r²SCAN+rVV10 predicts that CdAt$_{2}$ in #166 has a mean electron effective mass of 0.29 m_e.

r²SCAN+rVV10 gives SrTbAuTe3 in Cmcm a mean electron effective mass of 0.71 m_e.